Simulation summary

Within r2SCAN, RhAg8Ge8Si7P24 (space group Cm) is found to have a volume of the conventional unit cell (Z = 2) of 1925 Å³.